Calculated properties

[MACE-MPA-0 (machine-learned potential)] monoclinic Cd4SSe3 [Cm]: unit-cell volume = 467.8 Å³, number of atoms in the cell = 16, volume per atom = 29.24 Å³
[MACE-MPA-0 (machine-learned potential)] trigonal InS2 [P-3m1]: unit-cell volume = 66.26 Å³, number of formula units Z = 1, volume per atom = 22.09 Å³
[BLYP] hexagonal Zr2CSb [P63/mmc]: volume of the conventional unit cell = 151.7 Å³, number of atoms in the cell = 8
[r2SCAN] tetragonal Tl2Li [I4/mmm]: unit cell volume = 144.6 Å³, number of atoms in the cell = 6
[r2SCAN+rVV10] hexagonal BiPbTe2Br [P63mc]: unit-cell volume = 352.4 Å³, number of atoms in the cell = 10
[r2SCAN] orthorhombic MgBO2F [Cmc21]: unit-cell volume (Z = 4) = 214.6 Å³
[TM] hexagonal Hf2SiB6 [P6/mmm]: volume of the unit cell = 85.18 Å³, number of formula units Z = 1, volume per atom = 9.464 Å³
[PBEsol] orthorhombic Al2In3As4Sb [Imm2]: unit cell volume = 542.0 Å³, number of atoms in the cell = 20, volume per atom = 27.10 Å³
[OFR2] Pb2GeSi9 [P3m1]: cell volume (12 atoms) = 273.0 Å³
[LDA] rhombohedral CSbO3 [R-3m]: cell volume (hexagonal axes) = 363.4 Å³, number of formula units Z = 6
[r2SCAN] orthorhombic Li2As [Pnma]: unit cell volume (Z = 4) = 184.4 Å³
[LDA] hcp hafnium [P63/mmc]: unit-cell volume = 41.43 Å³, number of atoms in the cell = 2
[r2SCAN+U] orthorhombic Mo2NbCrO10 [Pmn21]: unit cell volume = 476.6 Å³, number of formula units Z = 2
[PBE] monoclinic Lu4O3S3 [Cm]: unit-cell volume (20 atoms) = 410.9 Å³, volume per atom = 20.55 Å³
[bond-order (force field)] monoclinic ZnCd3Te4 [Cm]: unit cell volume = 516.4 Å³, number of formula units Z = 2
[r2SCAN] cubic HfSb [P213]: volume of the conventional unit cell = 176.6 Å³, number of atoms in the cell = 8
[PBEsol] orthorhombic HgNa2Br3Cl [Amm2]: conventional cell volume (Z = 2) = 398.5 Å³
[rev-vdW-DF2] tetragonal Th2Te3 [I4/mmm]: cell volume = 300.4 Å³, number of atoms in the cell = 10
[r2SCAN+SOC] tetragonal Cu2RuTa [I4/mmm]: cell volume V (8 atoms) = 108.1 Å³
[r2SCAN] tetragonal CoPrSi [P4/nmm] (remark: doubtful): unit cell volume (Z = 2) = 113.8 Å³, volume per atom = 18.97 Å³
[PET-OMAD-S (machine-learned potential)] rhombohedral Al4InSb5 [R3m]: volume of the conventional unit cell (hexagonal axes) = 904.5 Å³, number of formula units Z = 3
[HSE06] orthorhombic WTi [Imma]: cell volume V = 129.1 Å³, number of formula units Z = 4
[PBE+D3(BJ)] zinc-blende gallium arsenide [F-43m]: volume of the conventional unit cell = 185.4 Å³, number of atoms in the cell = 8, volume per atom = 23.17 Å³
[PET-OMat-S (machine-learned potential)] hexagonal zinc selenide (ZnSe) [P63/mmc]: conventional cell volume (Z = 2) = 78.21 Å³, volume per atom = 19.55 Å³
[SCAN] tetragonal LuLiS2 [I41/amd]: volume of the unit cell (16 atoms) = 306.7 Å³
[PBE+U] rhombohedral NiRbAsO4 [R-3]: conventional cell volume (hexagonal axes, 42 atoms) = 673.7 Å³
[mBEEF] tetragonal AlNbZr [I4/mmm]: unit-cell volume = 229.7 Å³, number of atoms in the cell = 12
[r2SCAN+rVV10] monoclinic ZrCuSbO5 [P21/c]: unit-cell volume (Z = 4) = 369.9 Å³, volume per atom = 11.56 Å³
[LDA] fluorite-type mercuric fluoride: unit cell volume = 163.0 Å³, number of formula units Z = 4
[LDA] rhombohedral zirconium titanate (ZrTiO4) [R-3m]: unit cell volume (hexagonal axes, 18 atoms) = 175.9 Å³
[SevenNet-l3i5 (machine-learned potential)] KLiTa2O6 [R3]: cell volume (hexagonal axes) = 471.9 Å³, number of formula units Z = 3
[r2SCAN] hexagonal Au2Pd3Ca [P6/mmm]: volume of the conventional unit cell = 113.7 Å³, number of formula units Z = 1